LaRh4O8 (C2/m) by HSE06 hybrid DFT => highest Rh on-site moment magnitude within atom-centered spheres 0.22 Bohr magnetons, highest O on-site moment magnitude within atom-centered spheres 0.14 Bohr magnetons
Mn2CoNi2PtAl2 (P-4m2) by r2SCAN meta-GGA => L* 74, a* (CIELAB colour) -4, colour coordinate b* 7, metric chroma C*ab 8